Q: What does r2SCAN+rVV10 give for a Cr₂AlC(0001)/FePt(100) junction?
A: The shortest distance across is 2.38 Å.

Q: What does r2SCAN+rVV10 give for a TbHg(110)/AlSb(110) junction?
A: The shortest distance across is 2.74 Å and the interface dipole is -0.61 eV.

Task: estimate the r2SCAN+rVV10 result for a MnAl(201)/cubic GaN(110) junction.
Answer: shortest distance across 1.92 Å and interface dipole -0.428 eV

Q: What does r2SCAN+rVV10 give for a Ni₃Sn₄(201̄)/CaSO₄(100) junction?
A: The shortest distance across is 2.26 Å and the interface dipole is 0.40 eV.

Task: estimate the r2SCAN+rVV10 result for an AlGaAs₂(001) [zincblende (100)]/ZnCr₂O₄(100) junction.
Answer: shortest distance across 1.90 Å and interface dipole -0.81 eV

Task: estimate the r2SCAN+rVV10 result for a GdSb(100)/NaRhO₂(101̄4) junction.
Answer: shortest distance across 2.30 Å and interface dipole 0.48 eV

Q: What does r2SCAN+rVV10 give for a CuAl₂(110)/WSe₂(0001) junction?
A: The shortest distance across is 2.87 Å and the interface dipole is 0.15 eV.

Q: What does r2SCAN+rVV10 give for a TaNi₂(110)/RbYS₂(101̄4) junction?
A: The shortest distance across is 2.28 Å and the interface dipole is 2.20 eV.

Q: What does r2SCAN+rVV10 give for a BaSe(100)/trigonal SiO₂(101̄1) junction, fit 2?
A: The shortest distance across is 2.27 Å.

Q: What does r2SCAN+rVV10 give for P-3m1 Ti2O(0001) on P-3m1 HfS2(0001)?
A: The shortest distance across is 2.31 Å and the interface dipole is -0.55 eV.

Q: What does r2SCAN+rVV10 give for an AuSn(0001)/Te(101̄0) junction?
A: The shortest distance across is 2.63 Å.

Task: estimate the r2SCAN+rVV10 result for a Pd₅B₂(111̄)/LaN(100) junction.
Answer: shortest distance across 2.10 Å and interface dipole 2.09 eV